Within r²SCAN, glassy IGTO (In:Ga:Sn = 61:24:15) (remark: a learned potential made the glass) is found to have a static relative permittivity of 14.101.

Within r²SCAN, amorphous Hf59Zr41 oxynitride with 39% N (remark: a learned potential made the glass) is found to have a static relative permittivity of 24.142.

Within r²SCAN, amorphous Ge13S64Se23 (remark: a learned potential made the glass) is found to have a static relative permittivity of 5.764.

glassy hafnium aluminum oxide (Al/(Hf+Al) = 0.31) was studied in r²SCAN (remark: a learned potential made the glass), where its static relative permittivity equals 15.819.

Within r²SCAN, glassy Ti-Ge-O (cation ratio Ti:Ge = 90:10) (remark: a learned potential made the glass) is found to have a static relative permittivity of 28.800.

Within r²SCAN, glassy aluminum hafnium oxide (Al₀.₈₁Hf₀.₁₉O₁.₅₉₅) (remark: a learned potential made the glass) is found to have a static relative permittivity of 10.072.

glassy Ge-Te-As-P (30 at.% Te, 27 at.% As and 7 at.% P, balance Ge) was studied in r²SCAN (remark: a learned potential made the glass), where its static relative permittivity equals 22.550.

amorphous Al67Mg24Si9 oxide was studied in r²SCAN (remark: a learned potential made the glass), where its static relative permittivity equals 8.113.